[r2SCAN with HSE06 band edges] half-Heusler TbPtSb, Sb monovacancy, at the chemical potential limit most favorable to the defect (remark: further charges may be stable): formation energy with Fermi level at valence band top (charge +2) = 3.31 eV, formation energy with Fermi level at valence band top (charge +1) = 2.79 eV, formation energy with Fermi level at valence band top (charge 0) = 2.97 eV, formation energy with Fermi level at valence band top (charge -3) = 5.86 eV
[r2SCAN+rVV10 with HSE06 band edges] BiGeTe3 [P-31m], Te vacancy, in the growth that favours it most (remark: further charges may be stable): formation energy with Fermi level at valence band top (charge 0) = 1.10 eV, formation energy with Fermi level at valence band top (charge -2) = 2.31 eV
[r2SCAN+rVV10 with HSE06 band edges] triclinic BaSb2F12 [P-1], substitutional O impurity at the F site, 2i, frac. coords. 0.13 0.46 0.85, growth conditions minimizing the defect's E_form (remark: further charges may be stable): formation energy with Fermi level at valence band top (charge +3) = -1.83 eV, formation energy with Fermi level at valence band top (charge +2) = -0.79 eV, formation energy with Fermi level at valence band top (charge +1) = 0.49 eV, formation energy with Fermi level at valence band top (charge 0) = 1.99 eV, formation energy with Fermi level at valence band top (charge -1) = 6.25 eV
[r2SCAN+rVV10 with HSE06 band edges] tetragonal ordered Hg0.5Zn0.5Te [P-4m2], Zn on the Hg site, at the chemical potential limit most favorable to the defect: formation energy with Fermi level at valence band top (charge 0) = 0.00 eV
[r2SCAN+rVV10 with HSE06 band edges] hexagonal ordered Sr0.5Ca0.5P [P-62m], substitutional C impurity at the P site, 4h position, fractional coordinates 1/3, 2/3, 0.31, in the growth environment where the defect forms most easily: formation energy with Fermi level at valence band top (charge +1) = 2.65 eV, formation energy with Fermi level at valence band top (charge 0) = 3.15 eV, formation energy with Fermi level at valence band top (charge -1) = 4.12 eV
[r2SCAN with HSE06 band edges] tetragonal ZnGa2GeN4 [I-42m], substitutional Al impurity at the Zn site, μ_i fixed by the host's decomposition phases: formation energy with Fermi level at valence band top (charge +1) = -1.69 eV, formation energy with Fermi level at valence band top (charge 0) = 1.27 eV
[r2SCAN+rVV10 with HSE06 band edges] monoclinic ordered AgGaTe0.5Se1.5 [C2], H at an interstitial site, at the chemical potential limit most favorable to the defect: formation energy with Fermi level at valence band top (charge +1) = 0.88 eV, formation energy with Fermi level at valence band top (charge -1) = 2.87 eV
[r2SCAN+rVV10 with HSE06 band edges] 1T-ZrS2, substitutional Ni impurity at the Zr site, at the chemical potential limit most favorable to the defect (remark: further charges may be stable): formation energy with Fermi level at valence band top (charge 0) = 1.92 eV, formation energy with Fermi level at valence band top (charge -1) = 2.70 eV, formation energy with Fermi level at valence band top (charge -2) = 3.59 eV
[r2SCAN+rVV10 with HSE06 band edges] monoclinic PtI3 [C2/c], I monovacancy, 8f site at (0.13, 0.43, 0.14), in equilibrium with the host's decomposition products: formation energy with Fermi level at valence band top (charge +1) = 0.60 eV, formation energy with Fermi level at valence band top (charge 0) = 0.80 eV, formation energy with Fermi level at valence band top (charge -1) = 1.60 eV
[r2SCAN with HSE06 band edges] tetragonal SrGaAlS4 [P4/nbm], substitutional N impurity at the S site, at the chemical potential limit most favorable to the defect (remark: further charges may be stable): formation energy with Fermi level at valence band top (charge +2) = 2.06 eV, formation energy with Fermi level at valence band top (charge +1) = 2.78 eV, formation energy with Fermi level at valence band top (charge 0) = 3.39 eV, formation energy with Fermi level at valence band top (charge -1) = 4.81 eV
[r2SCAN+rVV10 with HSE06 band edges] cubic ordered Hg0.125Cd0.875Te [F-43m], Hg on the Cd site, Wyckoff site 24g, x = 0.0, y = 0.25, z = 0.25, growth conditions minimizing the defect's E_form: formation energy with Fermi level at valence band top (charge +2) = 0.50 eV, formation energy with Fermi level at valence band top (charge 0) = 0.02 eV
[r2SCAN with HSE06 band edges] tetragonal ZrO2 [P4_2/nmc], substitutional P impurity at the O site, at the chemical potential limit most favorable to the defect (remark: further charges may be stable): formation energy with Fermi level at valence band top (charge +3) = -5.43 eV, formation energy with Fermi level at valence band top (charge +2) = -1.74 eV, formation energy with Fermi level at valence band top (charge +1) = 1.02 eV, formation energy with Fermi level at valence band top (charge 0) = 5.33 eV, formation energy with Fermi level at valence band top (charge -1) = 8.33 eV
[r2SCAN with HSE06 band edges] orthorhombic Y2ZnS4 [Pnma], substitutional Li impurity at the Zn site, at the chemical potential limit most favorable to the defect (remark: further charges may be stable): formation energy with Fermi level at valence band top (charge +1) = 1.34 eV, formation energy with Fermi level at valence band top (charge 0) = 1.23 eV, formation energy with Fermi level at valence band top (charge -1) = 1.67 eV
[r2SCAN with HSE06 band edges] tetragonal PdSe [P4_2/mbc], substitutional Ho impurity at the Pd site, Wyckoff site 8g, x = 0.11, y = 0.61, z = 0.25, growth conditions minimizing the defect's E_form (remark: further charges may be stable): formation energy with Fermi level at valence band top (charge +1) = 0.19 eV, formation energy with Fermi level at valence band top (charge 0) = 1.09 eV
[r2SCAN with HSE06 band edges] monoclinic AgSnO(PO4) [C2/c], substitutional Sb impurity at the Sn site, μ_i fixed by the host's decomposition phases: formation energy with Fermi level at valence band top (charge +1) = -1.10 eV, formation energy with Fermi level at valence band top (charge -1) = 3.71 eV
[r2SCAN with HSE06 band edges] Sr2ZnPdO5 [Cmc21], Pd vacancy, in equilibrium with the phases into which the crystal would decompose: formation energy with Fermi level at valence band top (charge -4) = 8.47 eV
[r2SCAN with HSE06 band edges] BaAg2S2 [P-3m1], interstitial Ag, in the growth that favours it most: formation energy with Fermi level at valence band top (charge +1) = -0.44 eV, formation energy with Fermi level at valence band top (charge 0) = 1.52 eV, formation energy with Fermi level at valence band top (charge -1) = 3.84 eV
[r2SCAN+rVV10 with HSE06 band edges] orthorhombic Bi2Se2S [Pnma], substitutional N impurity at the Se site, 4c site (0.22, 0.25, 0.3), most favorable growth conditions for this defect: formation energy with Fermi level at valence band top (charge +1) = 3.23 eV, formation energy with Fermi level at valence band top (charge -1) = 3.68 eV
[r2SCAN with HSE06 band edges] GaAl2P3 [Cc], C on P's site, site 4a at 0.38 0.25 0.63, in the growth that favours it most: formation energy with Fermi level at valence band top (charge 0) = 2.23 eV, formation energy with Fermi level at valence band top (charge -1) = 2.31 eV
[r2SCAN with HSE06 band edges] orthorhombic Sr2LaGaO5 [Fmmm], Sr on the La site, at the chemical potential limit most favorable to the defect: formation energy with Fermi level at valence band top (charge -1) = 1.37 eV
[r2SCAN with HSE06 band edges] Bi12GeO20 [I23], Ge vacancy, in the growth that favours it most: formation energy with Fermi level at valence band top (charge +3) = -0.07 eV, formation energy with Fermi level at valence band top (charge +1) = 2.22 eV, formation energy with Fermi level at valence band top (charge 0) = 3.59 eV, formation energy with Fermi level at valence band top (charge -1) = 4.95 eV, formation energy with Fermi level at valence band top (charge -2) = 6.88 eV, formation energy with Fermi level at valence band top (charge -4) = 8.99 eV
[r2SCAN+rVV10 with HSE06 band edges] Cu6NbVTe8 [P-42m], Nb on Cu's site, site 2e at 0.5 0 0, in the growth that favours it most (remark: further charges may be stable): formation energy with Fermi level at valence band top (charge +1) = 2.20 eV, formation energy with Fermi level at valence band top (charge 0) = 2.74 eV, formation energy with Fermi level at valence band top (charge -1) = 3.90 eV
[r2SCAN+rVV10 with HSE06 band edges] monoclinic Zn2P2S6 [C2/m], P monovacancy, at the chemical potential limit most favorable to the defect: formation energy with Fermi level at valence band top (charge +3) = 1.33 eV, formation energy with Fermi level at valence band top (charge +2) = 1.19 eV, formation energy with Fermi level at valence band top (charge +1) = 0.78 eV, formation energy with Fermi level at valence band top (charge 0) = 2.51 eV, formation energy with Fermi level at valence band top (charge -1) = 4.44 eV, formation energy with Fermi level at valence band top (charge -2) = 6.75 eV
[r2SCAN+rVV10 with HSE06 band edges] monoclinic HfS3 [P2_1/m], H at an interstitial site, at the chemical potential limit most favorable to the defect: formation energy with Fermi level at valence band top (charge +1) = 0.36 eV, formation energy with Fermi level at valence band top (charge 0) = 1.90 eV, formation energy with Fermi level at valence band top (charge -1) = 2.43 eV